| Crystal | Space group | Functional | Remark | Total magnetic moment [μB/formula unit] |
|---|---|---|---|---|
| Cs3FeS3 | P63/m | DFT (r2SCAN) | - | 0.00 |
| Dy2NiIr | P2_1/m | DFT (r2SCAN) | 4f moments left out | 0.00 |
| V2NiSi | P4/mmm | DFT (r2SCAN) | - | 0.00 |
| MgAl2SiP4 | I-4 | DFT (r2SCAN) | - | 0.00 |
| Ni2PClBr2 | Pmm2 | PBE+D3(BJ) | another spin order may be lower | 1.24 |
| hexagonal GST124 | - | r2SCAN+U+rVV10 | - | 0.00 |
| VCoB | P-62m | DFT-PBE | - | 0.88 |
| Pt2MnAl | I4/mmm | DFT (r2SCAN) | - | 4.4 |
| D019 Ni3In | - | HLE17 | - | 0.14 |
| Co2PtCu | Cm | DFT (r2SCAN) | another spin order may be lower | 4.16 |
| BaSnAs2 | I4/mcm | r2SCAN+rVV10 | - | 0.00 |
| MgCrVO4 | P4_122 | r2SCAN+U | - | 1.00 |
| SnNbS2 | P6_3/mmc | DFT (r2SCAN) | - | 0.00 |
| SrCo2GeP | Cm | N12 | another spin order may be lower | 0.58 |
| Mg3V7Si5O20 | C2/m | r2SCAN+U | - | 0.00 |
| Sb4Te2Se | P-3m1 | r2SCAN+rVV10 | - | 0.00 |
| Pd3S | Cmcm | DFT (r2SCAN) | - | 0.00 |
| Rb3IrO4 | I4/mmm | DFT-PBE | - | 0.00 |
| vanadium diselenide (VSe2) | P-3m1 | r2SCAN+rVV10 | - | 1.02 |
| K8PdTa7O23F | P4mm | r2SCANh | - | 0.00 |
| InGaS | P3m1 | r2SCAN+rVV10 | - | 0.00 |
| CsGdSnS4 | P2_1 | r2SCAN+rVV10 | - | 0.00 |
| Tl3InO6 | Ia-3 | DFT (r2SCAN) | - | 0.00 |
| Ba3Pt2Bi3 | Cm | DFT (r2SCAN) | - | 0.00 |